Calculated properties

Crystal, Space group, Theory, Result
hexagonal Ti6CuTe2, "P-62m, #189", PET-MAD-S 1.6 (machine-learned potential), unit-cell volume (9 atoms) 158.7 Å³
rhombohedral FeZrI3Cl3, "R3, #146", r2SCAN+rVV10, "unit-cell volume (hexagonal axes, 24 atoms) 759.1 Å³"